Calculated properties

1. trigonal In2Al2AsSb3 (P3m1, trigonal): GGA-PBEsol volume of the unit cell 242.1 Å³, number of atoms in the cell 8